Calculated properties

r2SCAN run on AuPd3As8 (No. 148) finished: enthalpy of formation = -0.26 eV/atom
r2SCAN run on Ir2Rh3 (No. 11) finished: reflectance at a wavelength of 450 nm = 77 %, reflectance at a wavelength of 550 nm = 80 %, reflectance at a wavelength of 633 nm = 80 %, reflectance at a wavelength of 650 nm = 80 %
r²SCAN+rVV10 run on Ag2RbBr3 (No. 63) finished: enthalpy of formation = -0.92 eV/atom
r²SCAN+rVV10 run on amorphous Hf50Nb37Ta13 oxide (remark: a learned potential made the glass) finished: mass density (ρ) = 6.83 g/cm3
r²SCAN+U run on NbMnLaCaO6 (No. 7) finished: stiffness coefficient c11 = 107 GPa, stiffness coefficient c12 = 52.9 GPa, stiffness coefficient c13 = 115 GPa, stiffness coefficient c22 = 159 GPa, stiffness coefficient c23 = 132 GPa, stiffness coefficient c33 = 204 GPa
r²SCAN+rVV10 run on VHfSe2Te2 (No. 8) finished: spin polarization around the Fermi energy = 53.06 %, highest spin magnetic moment among all atomic sites = 1.635 Bohr magnetons
r²SCAN+U run on Ni2Mn3VP6O24 (No. 1) finished: average Ni Bader charge = 1.46 e, average Mn Bader charge = 2.04 e, average V Bader charge = 2.32 e, average P Bader charge = 3.90 e, average O Bader charge = -1.45 e
r²SCAN with HSE06's shift run on amorphous Sn0.65Ge0.28In0.07Ox (remark: a learned potential made the glass) finished: calculated band gap energy by the Tauc method = 2.388 eV, refractive index n at λ = 633 nm = 2.025
PET-MAD-S 1.6 (machine-learned potential) run on Mg5La2Si3 (No. 99) finished: enthalpy of formation = -0.44 eV/atom
HSE06 run on Zn5PtY6 (No. 65), (010) surface, t_film = 22.3 Å finished: density of electronic states g(E) within roughly 0.2 eV on either side of the Fermi level = 0.579 states/eV per atom
r2SCAN run on Sn3GeO5 (No. 4) finished: maximum Pockels coefficient r_max = 6.96 pm/V, (n³r)_max = 91.3 pm/V, largest n³r divided by the dielectric constant along the field = 2.45 pm/V
r²SCAN+rVV10 run on C12H12CoS (C2) finished: E_hull = 180 meV per atom, cohesive energy = 4.95 eV/atom, calculated density = 1.65 g/cm3
r²SCAN+rVV10 run on InPbTeI (No. 12), (001) surface finished: surface formation energy = 0.24 J m⁻²
r²SCAN+U run on Sr2MnNbO6 (C2/c) finished: maximum spin moment within an atomic sphere = 3.34 Bohr magnetons, E(best non-AM order) − E(best AM order) = -19 meV per magnetic atom
r2SCAN run on V7NbS14 (No. 147) finished: calculated density = 3.76 g/cm3, energy above the convex hull of competing phases = 53 meV per atom, cohesive energy = 4.77 eV/atom, DOS at EF = 0.25 per eV per atom
r2SCAN run on beta-NaFeO2-type magnesium silicon nitride, +1.6% (001) biaxial strain finished: lowest zone-centre optic mode frequency (negative when imaginary) = 225.2 cm⁻¹, mean electronic dielectric constant ε∞ = 4.105, direction-averaged n(0) = 2.026
r²SCAN+rVV10 run on In3Sc2YSe6 (No. 12) finished: average Y Bader charge = 1.93 e, average Sc Bader charge = 1.78 e, average In Bader charge = 0.65 e, average Se Bader charge = -1.24 e
r2SCAN run on Bi3Hf11Cs (No. 164) finished: enthalpy of formation = -0.16 eV/atom
r2SCAN run on Au2HgSnSSe3 (Cm) finished: electron effective mass m* = 0.33 m_0
r2SCAN run on Hf2CoIn (C2/m) finished: Vzz(Co) = 6.74 ×10²¹ V/m², EFG asymmetry parameter η at the Co site = 0.76, Co quadrupolar coupling constant CQ (absolute value) = 68.4 MHz, highest ν_NQR(Co) = 13.8 MHz, Vzz(In) = -19.5 ×10²¹ V/m², EFG asymmetry parameter η at the In site = 0.10
r2SCAN run on Au3NiLa4 (No. 25) finished: average Bader volume of La = 23.9 Å³, average Bader volume of Ni = 24.4 Å³, average Bader volume of Au = 31.0 Å³
mBEEF run on TiNi (No. 62), (010) surface, t_film = 4.1 Å finished: density of electronic states g(E) within roughly 0.2 eV on either side of the Fermi level = 1.033 states/eV per atom
r²SCAN+rVV10 run on Fm-3m Li2Se(111) on Pnma Cd2GeAs4(100) finished: work of separation = 0.38 J m⁻², shortest interfacial contact distance = 2.51 angstrom, interface dipole potential step ΔV = -1.04 eV
PBEsol run on Zn3MnS2Te2 (No. 166) finished: enthalpy of formation = -0.27 eV/atom
r²SCAN+U run on MgCr2O10P2 (No. 2) finished: Curie transition temperature = 80 K, mean-field transition temperature TMF = 331 K, Curie–Weiss θ = 331 K, width of the magnon spectrum = 169 meV, quadratic spin-wave dispersion coefficient = 52 meV Å², exchange constant A = 0.52 pJ/m
r²SCAN+rVV10 run on C17H26N2O9 (P1) finished: minimum H–N interatomic distance = 1.02 angstrom, minimum C–H interatomic distance = 1.08 angstrom, minimum C–O interatomic distance = 1.21 angstrom
PET-OMAD-S (machine-learned potential) run on Sc4CoSb (C2/c), neutral Sc vacancy (12-fold site), 24-atom cell, from the pure elements finished: E_f = 1.92 eV
AM05 run on Hf4AlB2Te (P-6m2) finished: density of electronic states g(E) within roughly 0.2 eV on either side of the Fermi level = 0.535 states/eV per atom
r2SCAN run on pyrite-type zinc difluoride finished: average Bader volume of Zn = 8.6 Å³, average Bader volume of F = 11.5 Å³
r2SCAN run on AgCu3Ba2As4 (No. 115) finished: ε1 at 633 nm = 3.3, ε″(633 nm) = 4.4
r²SCAN+rVV10 run on LaNa2CsCl6 (No. 146) finished: average Cs Bader charge = 0.88 e, average Na Bader charge = 0.88 e, average La Bader charge = 2.12 e, average Cl Bader charge = -0.79 e
r2SCAN run on PdMg2La (No. 63) finished: CIELAB lightness L* = 83, a* value = -1, color parameter b* = 5, C* (CIELAB color) = 5